crystal & space group & system & method & remark & result \\
\hline
Ga8Mg3Ca3 & Immm & - & r²SCAN & - & mean imaginary dielectric constant ε₂ due to interband transitions at wavelengths of 800 to 2500 nm 28 \\
IrNiMnScY & Cm & - & r²SCAN & - & magnetization M 0.0 μB/atom \\
Li2Mo2O11Se2 & Pmn2_1 & - & PBEsol & - & E_f -1.7 eV per atom \\
CuPt3Ca3As4 & Pmmm & - & r²SCAN & - & volume-normalised absorption cross-section of a small spherical particle in water over 400–700 nm 16 μm²/μm³; volume-normalised absorption cross-section of a small spherical particle in water over 700–1350 nm 9.5 μm²/μm³ \\
FeCu3 & Cmcm & - & PBEsol & - & volume per atom 11 Å3/atom \\
Y6CoBiSb & P-6 & +2% biaxial strain in the (10-10) plane & r²SCAN & - & E_strain 6.015 meV atom⁻¹; direction-averaged in-plane stress σip (positive for tension) 1.743 GPa \\
In3Ga2P2Bi3 & R3m & - & HSE06 & doubtful: it includes the strain energy of another functional's geometry & E_f 0.0 eV per atom \\
C14H16CoO9 & P-1 & - & r2SCAN+rVV10 & - & n(O 2p) per atom summed over filled states 4.7; band center ε_2p − E_VBM of occupied O states -5.42 eV \\